Simulation summary

Compound & Space group & Theory & Magnetic moment [μB/formula unit] \\
\hline
Mn₂Ni₄GaSn & R3̄m & r²SCAN & 9.01 \\
Ca₃Ru₂O₉ & P1̄ & r²SCAN & 0.00 \\